Computed values

compound & space group & theory & result \\
\hline
Si$_{2}$Ta$_{3}$Ti & Fmm2, no. 42 & hybrid DFT (HSE06) & conventional cell volume 379.3 Å³; number of atoms in the cell 24 \\
AgGe$_{22}$MgO$_{46}$ & P-1, no. 2 & DFT (r2SCAN) & conventional cell volume 684.6 Å³; number of formula units Z 1; volume per atom 9.780 Å³ \\
beta-vanadium pentoxide & P2$_{1}$/m, no. 11 & r2SCAN+rVV10 & conventional cell volume (Z = 2) 156.0 Å³; volume per atom 11.14 Å³ \\
Ba2AuO2I & R-3m & DFT (r2SCAN) & conventional cell volume (hexagonal axes) 519.2 Å³; number of formula units Z 3 \\
Cd$_{7}$S$_{3}$Se$_{2}$Te$_{2}$ & Imm2, no. 44 & Stillinger-Weber (force field) & conventional cell volume 785.4 Å³; number of atoms in the cell 28 \\
AgCrHfS$_{4}$ & Cm, no. 8 & DFT (r2SCAN) & conventional cell volume 283.6 Å³; number of atoms in the cell 14; volume per atom 20.26 Å³ \\
MgZn3S4 & I-42m & HSEsol & conventional cell volume 320.3 Å³; number of formula units Z 2; volume per atom 20.02 Å³ \\
CoTi$_{2}$ & I4/mmm, no. 139 & DFT (r2SCAN) & conventional cell volume 86.71 Å³; number of formula units Z 2 \\
α-magnesium bismuthide & P-3m1, no. 164 & PBE+D3 & conventional cell volume 135.7 Å³; number of atoms in the cell 5 \\
CaPb2S3 & I4/mmm & DFT-PBEsol & conventional cell volume (12 atoms) 297.2 Å³ \\
Hf$_{3}$Pb & Cmcm, no. 63 & DFT-PBEsol & conventional cell volume 343.2 Å³; number of atoms in the cell 16 \\
r-boron monosulfide & R-3m, no. 166 & rev-vdW-DF2 & conventional cell volume (hexagonal axes, Z = 6) 163.9 Å³ \\